Calculations on Zr3Se4Te2 (P3m1) with optB88-vdW yield a volume of the unit cell of 250.7 Å³ and a number of formula units Z of 1.